First-principles data

According to PET-OMat-S (machine-learned potential), HfZrO4 (#123) has a cell volume of 66.11 Å³ and a number of atoms in the cell of 6.

According to GGA-PBE, NaBiS2 (#43) has a volume of the conventional unit cell (Z = 8) of 784.5 Å³ and a volume per atom of 24.52 Å³.

At the r²SCAN level, YRuGe (#62) shows a unit-cell volume (Z = 4) of 223.7 Å³.

According to r²SCAN, Li6LuSb3 (R-3m) has a volume of the unit cell (hexagonal axes) of 580.5 Å³ and a number of formula units Z of 3.

According to PET-MAD-S 1.6+D3(BJ) (machine-learned potential), In3Ga3S2Te4 (#8) has a unit cell volume (24 atoms) of 734.1 Å³ and a volume per atom of 30.59 Å³.

According to r²SCAN, Lu3Os8B6 (#69) has a unit cell volume of 899.0 Å³ and a number of atoms in the cell of 68.

According to MACE-MPA-0 (machine-learned potential), WPt2 (Immm) has a cell volume of 92.70 Å³, a number of atoms in the cell of 6 and a volume per atom of 15.45 Å³.

According to LAK, GeSiO4 (#216) has a unit-cell volume (24 atoms) of 450.9 Å³.

At the GAM level, SrPdRuGe2 (#119) shows a unit cell volume (Z = 2) of 201.0 Å³.

According to PET-OMat-S (machine-learned potential), PtCo4 (#87) has a cell volume V (10 atoms) of 119.3 Å³.

According to CHGNet 0.3.0 (machine-learned potential), SrTiO3 (R3m) has a conventional cell volume (hexagonal axes) of 185.5 Å³ and a number of formula units Z of 3.

At the r2SCAN+rVV10 level, NBrCl (#2) shows a volume of the conventional unit cell of 157.8 Å³ and a number of formula units Z of 2.

At the LDA+SOC level, MgHgSe2 (#31) shows a cell volume (8 atoms) of 211.0 Å³.

According to BEEF-vdW, cyanospinel K2Cd(CN)4 has a unit cell volume of 2253 Å³ and a number of atoms in the cell of 88.

According to r2SCAN+SOC, Mg2CuSi2 (#127) has a unit cell volume of 164.2 Å³ and a number of formula units Z of 2.

At the r2SCAN+rVV10 level, KSr2Ni5Ge5 (#38) shows a volume of the unit cell (Z = 2) of 495.0 Å³.

At the r²SCAN level, NbV2SiC4 (#156) shows a unit cell volume of 94.13 Å³ and a number of atoms in the cell of 8.

At the GGA-PBE level, MnCd2Zn3O6 (#156) shows a conventional cell volume of 168.6 Å³, a number of atoms in the cell of 12 and a volume per atom of 14.05 Å³.

At the r2SCAN+rVV10 level, Al2GeCl8 (C2/m) shows a unit-cell volume (Z = 2) of 592.0 Å³.

According to GGA-PBE, LiLaCdP2 (#47) has a unit cell volume (5 atoms) of 101.5 Å³.

According to HSE, K2Hg3Se4 (#21) has a conventional cell volume of 545.9 Å³ and a number of atoms in the cell of 18.

According to PET-OMat-S (machine-learned potential), Sn4Si4C5Ge3 (#6) has a unit cell volume (16 atoms) of 277.3 Å³ and a volume per atom of 17.33 Å³.

According to r²SCAN, Li4SeS (P4/mmm) has a volume of the unit cell of 99.48 Å³ and a number of atoms in the cell of 6.

According to SevenNet-0 (machine-learned potential), NbMoV2C2 (P4mm) has a unit cell volume (Z = 1) of 70.68 Å³.

According to GGA-PBEsol, Cd2Zn3S2Te3 (#160) has a cell volume V (hexagonal axes) of 797.4 Å³ and a number of atoms in the cell of 30.

According to GGA-PBEsol, AlBN2 (#31) has a unit cell volume of 64.07 Å³ and a number of formula units Z of 2.

At the optB88-vdW level, Ba2HFBr2 (#115) shows a volume of the conventional unit cell of 152.5 Å³ and a number of atoms in the cell of 6.

At the r²SCAN level, LiMoS2 (#2) shows a cell volume V of 246.6 Å³ and a number of formula units Z of 4.

According to PET-OMat-S (machine-learned potential), GaAlN2 (#31) has a volume of the conventional unit cell of 89.44 Å³ and a number of formula units Z of 2.

At the HSE level, PtPdCu6 (#123) shows a unit-cell volume of 102.4 Å³, a number of formula units Z of 1 and a volume per atom of 12.80 Å³.

At the r²SCAN level, SmCuO2 (#166) shows a unit-cell volume (hexagonal axes, Z = 3) of 197.6 Å³.

According to GGA-PBE, beta-Zr2N2S has a unit cell volume of 147.9 Å³, a number of atoms in the cell of 10 and a volume per atom of 14.79 Å³.